ordered InAs$_{0.25}$Sb$_{0.75}$ [Pmm2, #25], -1% biaxial strain parallel to (001) by DFT-r2SCAN → lattice constant a 4.513 Å, lattice parameter b 9.046 Å, cell length c 6.500 Å, mass per unit volume 5.629 g/cm³, average distance from each atom to its closest neighbor 2.739 Å, minimum distance from Sb to its nearest neighbors 2.807 Å
F5 K1 Li1 O1 Rb1 Ti1 [Imm2, #44] by DFT-r2SCAN (remark: doubtful) → CBM effective mass 9.02 m_e